tetragonal CaCoRuGe2 [I-4m2] by PBEsol -> lowest optical phonon at the zone centre (negative if imaginary) 133.6 cm⁻¹
orthorhombic Sn2Ge3 [Imma] by r2SCAN (remark: metallic, and in good metals electrons carry most of the heat; the lattice part leaves out scattering by electrons, so may be too high) -> lowest optical phonon at the zone centre (negative if imaginary) 41.96 cm⁻¹, mean lattice thermal conductivity at 300 K 20.26 W/(m K), mean lattice thermal conductivity at 300 K with a single isotope of each element 21.75 W/(m K)
tetragonal V4WC4 [I4/m] by PBEsol -> lowest optical phonon at the zone centre (negative if imaginary) 125.5 cm⁻¹
orthorhombic BaGa2Te4 [Cccm], in the unit cell of SrGa2Te4 by HSE06 -> lowest optical phonon at the zone centre (negative if imaginary) 27.38 cm⁻¹
rhombohedral Sr2PtPd3 [R-3m] by HSE06 -> lowest optical phonon at the zone centre (negative if imaginary) 68.54 cm⁻¹
LiAgGa2Te4 [I-4], +2.4% uniaxial strain along [110] by PET-OMat-S (machine-learned potential) -> lowest optical phonon at the zone centre (negative if imaginary) 36.56 cm⁻¹
orthorhombic MoAlO4 [Cmmm] by PBEsol -> lowest optical phonon at the zone centre (negative if imaginary) 146.2 cm⁻¹
MnAlGe [I4mm], on the lattice of MnAlSi by HSE06 -> lowest optical phonon at the zone centre (negative if imaginary) 259.1 cm⁻¹
LaRuIn5 [P4/mmm] by PET-MAD-S 1.6 (machine-learned potential) -> lowest optical phonon at the zone centre (negative if imaginary) 60.22 cm⁻¹
NOCl [P21/c], at 4 GPa by PET-MAD-S 1.6+D3(BJ) (machine-learned potential) -> lowest optical phonon at the zone centre (negative if imaginary) 71.64 cm⁻¹
tetragonal CoPdPt2N [P4/mmm], in the unit cell of CoPdNi2N by PBEsol -> lowest optical phonon at the zone centre (negative if imaginary) -235.9 cm⁻¹
wurtzite AlP, +1.6% (0001) biaxial strain by r2SCAN -> lowest optical phonon at the zone centre (negative if imaginary) 113.5 cm⁻¹, mean lattice thermal conductivity at 300 K 91.11 W/(m K), lattice thermal conductivity across the c axis at 300 K 93.69 W/(m K), lattice thermal conductivity along the c axis at 300 K 85.93 W/(m K), mean lattice thermal conductivity at 300 K with a single isotope of each element 91.11 W/(m K); vs expt.: unstrained AlP (cubic, F-43m): thermal conductivity = 92 W/(m K); unstrained AlP (zincblende, F-43m): thermal conductivity = 90 W/(m K) (298 K)
rhombohedral ZnIrF6 [R-3] by r2SCAN -> lowest optical phonon at the zone centre (negative if imaginary) 136.4 cm⁻¹
rutile-type ZrO2 [P42/mnm], at 6 GPa by PET-OMat-S (machine-learned potential) -> lowest optical phonon at the zone centre (negative if imaginary) 36.31 cm⁻¹, mean lattice thermal conductivity at 300 K 16.20 W/(m K), lattice thermal conductivity across the c axis at 300 K 14.30 W/(m K), lattice thermal conductivity along the c axis at 300 K 20.02 W/(m K), mean lattice thermal conductivity at 300 K with a single isotope of each element 16.41 W/(m K); vs expt.: ZrO2 (phase not stated) at ambient pressure: thermal conductivity = 2 W/(m K) (ceramic, stabilised), thermal conductivity = 2 W/(m K) (typical value)
rhombohedral Ga5P4Sb [R3m] by r2SCAN -> lowest optical phonon at the zone centre (negative if imaginary) 43.62 cm⁻¹
rhombohedral Ir4P4Te3S [R3], +1.5% (0001) biaxial strain by HISS -> lowest optical phonon at the zone centre (negative if imaginary) 107.5 cm⁻¹